- orthorhombic Fe<sub>2</sub>Sc<sub>6</sub>Te (space group Immm): r²SCAN + SOC spin magnetisation 0.07 T